Computed values

When tetragonal Pd5CuZn4 [P4/mmm] is calculated with DFT-r2SCAN, the volume is 14 Å³ per atom.
We ran DFT-PBEsol on tetragonal ordered Sn0.25Ge0.125Si0.625 [P-42m] ([110] axis strained uniaxially by +3%) and found that its volume is 24 Å³ per atom.
When Ga4Al3N3Sb4 [R3m] is calculated with DFT-r2SCAN, the volume is 21 Å³ per atom.
We ran DFT-r2SCAN on orthorhombic Sc6Mn2Ag [Immm] and found that its volume is 21 Å³ per atom.